First-principles data

crystal, symmetry, system, theory, remark, result, observed
EuCu3Mn4O12, Im-3, -, r2SCAN+U, -, partial DOS of Eu 5d states at EF per eV and Eu atom 0.003; partial DOS of Eu 4f states at EF per eV and Eu atom 3.98; partial DOS of Cu 3d states at EF per eV and Cu atom 0.033; partial DOS of Mn 3d states at EF per eV and Mn atom 0.33; partial DOS of O 2p states at EF per eV and O atom 0.094, -
amorphous Zr0.54La0.27Ti0.19O1.865, -, -, r2SCAN+rVV10, a learned potential made the glass, phonon heat capacity Cv(500 K) in the harmonic approximation 0.512 J/(g K); phonon heat capacity Cv(600 K) in the harmonic approximation 0.527 J/(g K), -
YPd2Ga3, P6/mmm, "(0001) facet, terminated by half a layer of Ga, with YPd2 beneath", r2SCAN meta-GGA, -, electron work function 4.26 eV, -
AgCuO2, P2_1/c, -, HSE06 hybrid DFT, -, calculated band gap 0.97 eV, -
Sr2P6O17, P2_1, -, r2SCAN meta-GGA, -, static dielectric constant ε0 6.3, -
CuZnGaSe3, Cm, -, r2SCAN meta-GGA, -, modulus of rigidity 30.8 GPa; Young's modulus of elasticity 80.1 GPa; lateral contraction ratio ν 0.30; density ρ 5.44 g/cm³; bulk modulus 67.4 GPa; AU 0.80, -
Pb5SnS5Te, P3m1, -0.5% biaxial strain in the (0001) plane, rev-vdW-DF2, -, DOS near EF (about ±0.4 eV) 0.067 states/eV per atom; E_strained − E_unstrained 0.354 meV/atom; average in-plane stress (tensile positive) -0.336 GPa, -
CaV4O10, Pmm2, -, r2SCAN+U, -, vibrational free energy F_vib at T = 50 K 75 meV/atom; vibrational free energy F_vib at T = 100 K 74 meV/atom; vibrational free energy F_vib at T = 200 K 65 meV/atom; vibrational free energy F_vib at T = 298 K 50 meV/atom; vibrational free energy F_vib at T = 600 K -31 meV/atom; vibrational free energy F_vib at T = 1000 K -193 meV/atom, -
Cm2SiAt2, P-3m1, -, r2SCAN+rVV10, -, plasma frequency 1.40 eV; root-mean-square Fermi velocity 4.73 ×10⁵ m/s; ρ0 × λ 130 ×10⁻¹⁶ Ω m²; smallest principal plasma frequency 0.27 eV; maximum Drude plasma frequency 1.70 eV; product of bulk resistivity and mean free path (ρ0λ) along the optimal axis 88.1 ×10⁻¹⁶ Ω m², -
C3HAg2N3O3, C2/c, -, r2SCAN+rVV10, -, me* at 2° from c 0.82 mₑ; me* (2° from a*) 7.2 mₑ; electron effective mass along the b axis 15 mₑ, -
Sc4HfTiIn6, I4/mmm, -, HISS, -, V/N 21.6 Å³ per atom, -
Ba3Zn5, P6_3/mmc, -, r2SCAN meta-GGA, -, L* 78; a* (CIELAB colour) 7; CIE b* 13; CIELAB chroma 15, -
C10H9Cl2HgN3, P-1, -, r2SCAN+rVV10 shifted to the HSE06 gap, -, 589 nm refractive index along an indicatrix axis inclined at 34° to a 1.69; refractive index for 589 nm light polarised at an angle of 11° to the b-axis 1.99; 589 nm refractive index for polarization 34° off the c-axis 2.21, -
AuBrF, Imma, -, r2SCAN+rVV10, -, V/N 23.9 Å³ per atom, -
Ba3U2PuO9, C2/m, -, r2SCAN+U, -, calculated band gap 0.12 eV, -
K5V3F14, Cccm, -, r2SCAN+U, -, maximum integrated spin magnetization within an atomic sphere 1.55 μ_B; splitting between spin-up and spin-down bands averaged over the top 1 eV of filled states 0.020 eV; splitting between spin-up and spin-down bands averaged over the bottom 1 eV of empty states 0.009 eV; energy of the lowest competing magnetic order relative to the lowest altermagnetic order 0.0 meV per magnetic atom, "K5V3F14 (chiolite type, P4/mnc): ordered moment 1.5 μB (single crystal, for V, 4.2 K, V(2) site, approximate, neutron diffraction)"